Q: What does r2SCAN give for La2 Pt2 Y3 [No. 12]?
A: The elastic stiffness constant C46 is 0.0 GPa.

Q: What does r2SCAN give for ordered Si2.5Sn1.5C [No. 8] (at 10 GPa)?
A: The longest Si–neighbour distance in the first coordination sphere is 2.698 angstrom and the relative volume variation is -9.196 %.